Computed values

[r²SCAN] Sc₈Si₃Te₄Se (R-3m): N_3d(EF) of Sc in states/(eV·Sc atom) = 0.55, N_3p(EF) of Si in states/(eV·Si atom) = 0.068, N_5s(EF) of Te in states/(eV·Te atom) = 0.001, N_5p(EF) of Te in states/(eV·Te atom) = 0.059, N_4p(EF) of Se in states/(eV·Se atom) = 0.031
[r²SCAN with HSE06 band edges] Cu2CdSiSeS3 (Cm), S on Se's site, in the growth that favours it most: formation energy E_f of the defect with charge 0 for a Fermi level at the top of the valence band = -0.08 eV